| Formula | Space group | Functional | Electronic heat capacity coefficient γ [mJ/(mol K²)] |
|---|---|---|---|
| ordered W0.75Mo0.25 | Fm-3m | PBEsol+DMFT | 1.225 |